First-principles data

Mo₂Si in I4/mcm was studied in r2SCAN, where its unit cell volume (12 atoms) equals 173.1 Å³ and its volume per atom equals 14.43 Å³.